Formula, Symmetry, System, Method, Remark, Result
HfNi₁₂Zn₂Ga, No. 123, -, r²SCAN, "metallic, and in good metals electrons carry most of the heat", ratio of bulk to shear moduli (K/G) 2.25; v_l 5.64 km/s; S-wave velocity V_S 2.98 km/s; average elastic wave velocity v_m 3.33 km/s; Debye temperature θ_D 440 K; κ_min 1.3 W/m·K
LiRaYS₃, No. 63, at 300 kelvin, r²SCAN, -, a-axis phonon thermal conductivity κ_ph 3.9 W/m·K; lattice thermal conductivity along the b axis 2.0 W/m·K; lattice part of the thermal conductivity along c 2.7 W/m·K